First-principles data

With PBEsol+DMFT at 600 K, paramagnetic, we obtain for perovskite YTiO3 in Pnma (double counting: following, bands: pbesol, kelvin: 600) a paramagnetic DFT+DMFT gap of 0.7 eV, a maximum single-axis long-lived local moment of the paramagnetic phase from DMFT of 0.90 μB and a largest single-axis instantaneous local moment from dynamical mean-field theory of 1.32 μB. Measurements on YTiO3 (perovskite, Pnma) find a band gap of 1.0 eV (Mott insulator).